DFT results

Formula, Space group, Functional, Result
orthorhombic SeSnSrTe, Pmm2, SevenNet-0 (machine-learned potential), volume of the conventional unit cell 138.8 Å³; number of formula units Z 1
orthorhombic GeLiZn, Imm2, r²SCAN, cell volume V (12 atoms) 197.3 Å³; volume per atom 16.44 Å³
tetragonal GeO₈SiSn₂, I4̄, SevenNet-l3i5 (machine-learned potential), unit cell volume 251.3 Å³; number of formula units Z 2
monoclinic Li₂S₄ScY, P2/m, r²SCAN, cell volume 153.8 Å³; number of formula units Z 1
monoclinic BGa₃N₃P, Cm, PET-OMat-S (machine-learned potential), unit-cell volume (Z = 2) 193.8 Å³; volume per atom 12.11 Å³
tetragonal Fe2B, I4/mcm, PBE, unit-cell volume 108.0 Å³; number of atoms in the cell 12; volume per atom 9.000 Å³
rhombohedral InP, R3̄m, r²SCAN+D3(BJ)+SOC, "unit-cell volume (hexagonal axes, Z = 6) 306.3 Å³"
GaBNP, P-6m2, PBE+D3(BJ), unit-cell volume (Z = 1) 59.51 Å³
MnP-type CrP, Pnma, MACE-MPA-0 (machine-learned potential), unit cell volume (8 atoms) 97.77 Å³
Ti3S3Se2Te, P3m1, LDA, unit cell volume (9 atoms) 177.3 Å³
hexagonal Cu₂Ga₂YZr, P6̄m2, r²SCAN+D3(BJ)+SOC, unit-cell volume 105.4 Å³; number of formula units Z 1
tetragonal ordered Hf₀.₅Ti₀.₅O₂, I4₁/amd, r²SCAN, cell volume 289.5 Å³; number of atoms in the cell 24